| crystal | symmetry | system | functional | result |
|---|---|---|---|---|
| Ag2 Au1 Pt1 | C2/m, No. 12 | - | DFT-r2SCAN | ratio of absorption cross-section to particle volume for a small sphere suspended in water at wavelengths of 400 to 700 nm 22 μm²/μm³; ratio of absorption cross-section to particle volume for a small sphere suspended in water at wavelengths of 700 to 1350 nm 5.4 μm²/μm³ |
| Al2 H8 Sr1 | C2/m, No. 12 | - | DFT-r2SCAN | density of states effective mass for electrons 0.61 m_0; CB effective density of states at 300 K 1.2e+19 per cm³; energy distance from the lowest conduction band to the next 1.35 eV; effective mass of holes 1.1 m_0; valence-band density-of-states effective mass 3.5 m_0; effective density of states in the valence band at 300 K 1.6e+20 per cm³ |
| P-31m SrSb2O6(11-20) on P-3c1 Mg4Ta2O9(0001) | - | - | r2SCAN+rVV10 | work of separation 1.12 J m⁻²; shortest interatomic distance across the interface 1.96 Å; potential step due to the interface dipole 1.30 eV |
| Cs2UO2Cl4 | C2/m | at 300 K | r2SCAN+rVV10 | 50% quantile of the κ$_{L}$-weighted phonon frequency distribution 26 1/cm |